First-principles data

crystal & symmetry & system & theory & remark & work function Φ [eV] \\
\hline
WAl12 & Im-3 & (211) surface, ending in 2 Al over Al & r²SCAN & - & 4.17 \\
AuBaO2(11-20) & No. 194 & 6.3 Å thick film & r2SCAN+D3(BJ) & - & 4.50 \\
BLuRh3(111) & No. 221 & - & r2SCAN+rVV10 & - & 4.78 \\
MnGa2S4 & R3m & sheet, 2 layers & LDA & doubtful & 5.76 \\
FeIn(110) & No. 123 & - & r²SCAN & - & 4.23 \\
N4NbW2Zr(11-20) & No. 187 & 7.3 Å thick film & r²SCAN & - & 4.01 \\
C2Mo2Ti(10-1) & No. 15 & - & r2SCAN+rVV10 & - & 4.28 \\
Mn2Pd9Sb(113) & No. 123 & - & r²SCAN & - & 4.76 \\